Q: What does r2SCAN give for Zn$_3$Al$_4$ [C2/m]?
A: The permittivity at 633 nm (ε1) is -50 and the permittivity at 633 nm (ε2) is 26.

Q: What does r2SCAN give for DyMgAg [P-62m]?
A: The permittivity at 633 nm (ε1) is -11 and the permittivity at 633 nm (ε2) is 16.

Q: What does r2SCAN give for Y2ScZn3 [P4/mmm]?
A: The permittivity at 633 nm (ε1) is 4.0 and the permittivity at 633 nm (ε2) is 18.

Task: estimate the r2SCAN result for Pt3AuSn6 [R-3m].
Answer: permittivity at 633 nm (ε1) -1.8 and permittivity at 633 nm (ε2) 23

Q: What does r2SCAN give for YRuAsO [P4/nmm]?
A: The permittivity at 633 nm (ε1) is 17 and the permittivity at 633 nm (ε2) is 13.

Task: estimate the r2SCAN result for SrRuPF [P4/nmm].
Answer: permittivity at 633 nm (ε1) 13 and permittivity at 633 nm (ε2) 13

Q: What does r2SCAN give for ZrTaMnRu [P4mm]?
A: The permittivity at 633 nm (ε1) is 16 and the permittivity at 633 nm (ε2) is 28.

Task: estimate the r2SCAN result for ZrZnAl$_2$ [P4/mmm].
Answer: permittivity at 633 nm (ε1) 10 and permittivity at 633 nm (ε2) 18

Task: estimate the r2SCAN result for LuAlB4 [Pbam].
Answer: permittivity at 633 nm (ε1) -0.80 and permittivity at 633 nm (ε2) 10

Task: estimate the r2SCAN result for Ba$_2$Ag$_5$In$_5$ [Pmmm].
Answer: permittivity at 633 nm (ε1) -10 and permittivity at 633 nm (ε2) 19

Q: What does r2SCAN give for Y$_7$Pt$_2$S$_2$ [Imm2]?
A: The permittivity at 633 nm (ε1) is 0.77 and the permittivity at 633 nm (ε2) is 13.

Q: What does r2SCAN give for Ni2PtZn [P4/mmm]?
A: The permittivity at 633 nm (ε1) is -8.8 and the permittivity at 633 nm (ε2) is 21.

Task: estimate the r2SCAN result for La2NiRh3Sn4 [P-4m2].
Answer: permittivity at 633 nm (ε1) -1.2 and permittivity at 633 nm (ε2) 12

Task: estimate the r2SCAN result for Sc$_2$Mg$_2$Ni [I4/mmm].
Answer: permittivity at 633 nm (ε1) -6.4 and permittivity at 633 nm (ε2) 17

Task: estimate the r2SCAN result for Ba$_2$MgAgAu [P4/nmm].
Answer: permittivity at 633 nm (ε1) -15 and permittivity at 633 nm (ε2) 10

Q: What does r2SCAN give for V$_3$Ru$_5$ [Pbam]?
A: The permittivity at 633 nm (ε1) is 15 and the permittivity at 633 nm (ε2) is 52.

Q: What does r2SCAN give for Hf$_4$AlC$_2$S [P-6m2]?
A: The permittivity at 633 nm (ε1) is 0.44 and the permittivity at 633 nm (ε2) is 16.

Q: What does r2SCAN give for TaV$_4$B$_6$ [Cmmm]?
A: The permittivity at 633 nm (ε1) is 0.84 and the permittivity at 633 nm (ε2) is 20.

Q: What does r2SCAN give for ordered Y$_3$SiSe$_{0.5}$S$_{1.5}$ [C2/m]?
A: The permittivity at 633 nm (ε1) is 3.1 and the permittivity at 633 nm (ε2) is 8.5.

Q: What does r2SCAN give for Sr2Ni3RhSn4 [P-4m2]?
A: The permittivity at 633 nm (ε1) is -5.6 and the permittivity at 633 nm (ε2) is 11.

Task: estimate the r2SCAN result for NiAuAl$_2$ [P4/mmm].
Answer: permittivity at 633 nm (ε1) -9.0 and permittivity at 633 nm (ε2) 23

Task: estimate the r2SCAN result for CaPd$_2$As$_2$ [P4/mmm].
Answer: permittivity at 633 nm (ε1) -1.0 and permittivity at 633 nm (ε2) 12

Q: What does r2SCAN give for ScNiB4 [I4/mmm]?
A: The permittivity at 633 nm (ε1) is 2.1 and the permittivity at 633 nm (ε2) is 20.

Q: What does r2SCAN give for LaPtAuIn [F-43m]?
A: The permittivity at 633 nm (ε1) is -9.2 and the permittivity at 633 nm (ε2) is 6.6.

Task: estimate the r2SCAN result for Sc$_3$NiGa$_3$Sn$_2$ [P-62m].
Answer: permittivity at 633 nm (ε1) 3.9 and permittivity at 633 nm (ε2) 21

Q: What does r2SCAN give for CaPt2As2 [P4/nmm]?
A: The permittivity at 633 nm (ε1) is -6.1 and the permittivity at 633 nm (ε2) is 10.

Task: estimate the r2SCAN result for Zr3RhPd2Zn3 [P-62m].
Answer: permittivity at 633 nm (ε1) 5.5 and permittivity at 633 nm (ε2) 21

Task: estimate the r2SCAN result for RuGe [Pnma].
Answer: permittivity at 633 nm (ε1) 8.5 and permittivity at 633 nm (ε2) 19

Task: estimate the r2SCAN result for Mg2Co3Sn [R-3m].
Answer: permittivity at 633 nm (ε1) -3.4 and permittivity at 633 nm (ε2) 20

Task: estimate the r2SCAN result for Pd$_7$Cu$_4$Au [P-3m1].
Answer: permittivity at 633 nm (ε1) -9.4 and permittivity at 633 nm (ε2) 18

Task: estimate the r2SCAN result for WAl2 [P6422].
Answer: permittivity at 633 nm (ε1) -0.29 and permittivity at 633 nm (ε2) 15

Q: What does r2SCAN give for Sc3Rh [Immm]?
A: The permittivity at 633 nm (ε1) is -1.2 and the permittivity at 633 nm (ε2) is 17.